First-principles data

Within DFT (r2SCAN), tetragonal SrTiN2 (P4/nmm) (300 K) is found to have a phonon frequency below which 50% of the heat is carried for a grain size of 100 nm of 112 1/cm and a phonon frequency below which 90% of the heat is carried for a grain size of 100 nm of 479 1/cm.
Within DFT (r2SCAN), monoclinic TbMoO4F (P2_1/c) (300 K) is found to have a phonon frequency below which 50% of the heat is carried for a grain size of 100 nm of 55 1/cm and a phonon frequency below which 90% of the heat is carried for a grain size of 100 nm of 348 1/cm.
monoclinic LiLa(CO3)2 (C2/c) (600 K) was studied in DFT (r2SCAN), where its phonon frequency below which 50% of the heat is carried for a grain size of 100 nm equals 62 1/cm and its phonon frequency below which 90% of the heat is carried for a grain size of 100 nm equals 241 1/cm.
Within DFT (r2SCAN), monoclinic caesium diuranate (C2/m) (300 K) is found to have a phonon frequency below which 50% of the heat is carried for a grain size of 100 nm of 108 1/cm and a phonon frequency below which 90% of the heat is carried for a grain size of 100 nm of 538 1/cm.
Within r2SCAN+U, tetragonal GeVO4 (I4_1md) (600 K) is found to have a phonon frequency below which 50% of the heat is carried for a grain size of 100 nm of 144 1/cm and a phonon frequency below which 90% of the heat is carried for a grain size of 100 nm of 355 1/cm.
tetragonal SmBi2O4Br (P4/mmm) (600 K) was studied in DFT (r2SCAN), where its phonon frequency below which 50% of the heat is carried for a grain size of 100 nm equals 62 1/cm and its phonon frequency below which 90% of the heat is carried for a grain size of 100 nm equals 324 1/cm.
Within DFT (r2SCAN), monoclinic Ba3Ca2Si2N6 (C2/c) (600 K) is found to have a phonon frequency below which 50% of the heat is carried for a grain size of 100 nm of 53 1/cm and a phonon frequency below which 90% of the heat is carried for a grain size of 100 nm of 308 1/cm.
orthorhombic BaMnO2Se (Cmcm) (600 K) was studied in DFT (r2SCAN), where its phonon frequency below which 50% of the heat is carried for a grain size of 100 nm equals 91 1/cm and its phonon frequency below which 90% of the heat is carried for a grain size of 100 nm equals 337 1/cm.
Within r2SCAN+U, rhombohedral CoBO3 (R-3c) (300 K) is found to have a phonon frequency below which 50% of the heat is carried for a grain size of 100 nm of 210 1/cm and a phonon frequency below which 90% of the heat is carried for a grain size of 100 nm of 354 1/cm.
orthorhombic Ba2MnZrSe5 (Cmc2_1) (600 K) was studied in r2SCAN+rVV10, where its phonon frequency below which 50% of the heat is carried for a grain size of 100 nm equals 37 1/cm and its phonon frequency below which 90% of the heat is carried for a grain size of 100 nm equals 98 1/cm.
BaTm2Se4 (Pnma) (at 600 K) was studied in r2SCAN+rVV10, where its phonon frequency below which 50% of the heat is carried for a grain size of 100 nm equals 46 1/cm and its phonon frequency below which 90% of the heat is carried for a grain size of 100 nm equals 97 1/cm.
tetragonal holmium vanadate (I4_1/a) (300 K) was studied in DFT (r2SCAN), where its phonon frequency below which 50% of the heat is carried for a grain size of 100 nm equals 83 1/cm and its phonon frequency below which 90% of the heat is carried for a grain size of 100 nm equals 296 1/cm.
Within DFT (r2SCAN), orthorhombic Bi(SeO3)Cl (Pnma) (300 K) is found to have a phonon frequency below which 50% of the heat is carried for a grain size of 100 nm of 41 1/cm and a phonon frequency below which 90% of the heat is carried for a grain size of 100 nm of 280 1/cm.
Within DFT (r2SCAN), cubic Sm2Tc2O7 (Fd-3m) (600 K) is found to have a phonon frequency below which 50% of the heat is carried for a grain size of 100 nm of 62 1/cm and a phonon frequency below which 90% of the heat is carried for a grain size of 100 nm of 262 1/cm.
Within r2SCAN+rVV10, BaGeSe2 (Pmc21) (at 300 K) is found to have a phonon frequency below which 50% of the heat is carried for a grain size of 100 nm of 48 1/cm and a phonon frequency below which 90% of the heat is carried for a grain size of 100 nm of 107 1/cm.
Within DFT (r2SCAN), hexagonal Na3Ca3GaP4 (P6_3mc) (600 K) is found to have a phonon frequency below which 50% of the heat is carried for a grain size of 100 nm of 49 1/cm and a phonon frequency below which 90% of the heat is carried for a grain size of 100 nm of 182 1/cm.
Within r2SCAN+rVV10, hexagonal LiBaP (P6_3/mmc) (300 K) is found to have a phonon frequency below which 50% of the heat is carried for a grain size of 100 nm of 58 1/cm and a phonon frequency below which 90% of the heat is carried for a grain size of 100 nm of 185 1/cm.
Zr2Se3S (Pmn21) (at 300 K) was studied in r2SCAN+rVV10, where its phonon frequency below which 50% of the heat is carried for a grain size of 100 nm equals 58 1/cm and its phonon frequency below which 90% of the heat is carried for a grain size of 100 nm equals 125 1/cm.
orthorhombic KSmF4 (Pnma) (600 K) was studied in DFT (r2SCAN), where its phonon frequency below which 50% of the heat is carried for a grain size of 100 nm equals 60 1/cm and its phonon frequency below which 90% of the heat is carried for a grain size of 100 nm equals 157 1/cm.
orthorhombic Ba4In6O13 (Iba2) (300 K) was studied in DFT (r2SCAN), where its phonon frequency below which 50% of the heat is carried for a grain size of 100 nm equals 47 1/cm and its phonon frequency below which 90% of the heat is carried for a grain size of 100 nm equals 427 1/cm.
Within DFT (r2SCAN), pyrite-type platinum dinitride (600 K) is found to have a phonon frequency below which 50% of the heat is carried for a grain size of 100 nm of 145 1/cm and a phonon frequency below which 90% of the heat is carried for a grain size of 100 nm of 533 1/cm.
monoclinic PtSnS4 (C2/m) (600 K) was studied in r2SCAN+rVV10, where its phonon frequency below which 50% of the heat is carried for a grain size of 100 nm equals 81 1/cm and its phonon frequency below which 90% of the heat is carried for a grain size of 100 nm equals 137 1/cm.
hexagonal BaSn3O4 (P-62c) (300 K) was studied in DFT (r2SCAN), where its phonon frequency below which 50% of the heat is carried for a grain size of 100 nm equals 47 1/cm and its phonon frequency below which 90% of the heat is carried for a grain size of 100 nm equals 202 1/cm.
Within DFT (r2SCAN), triclinic Sr3Ga3N5 (P-1) (600 K) is found to have a phonon frequency below which 50% of the heat is carried for a grain size of 100 nm of 50 1/cm and a phonon frequency below which 90% of the heat is carried for a grain size of 100 nm of 192 1/cm.